Simulation summary

Sr₂Te₇O₁₆ (space group P1) by DFT (r2SCAN) → cell volume V (Z = 1) 436.0 Å³, volume per atom 17.44 Å³